DFT results

Calculations on three-coordinated nitrogen in 6-nm-thick HfO2 on top of 1.28-nm-thick SiO2 with HSE06 trap levels in a Markov noise model with charge-sheet steps yield a log10 of the telegraph noise in µV of 2.59.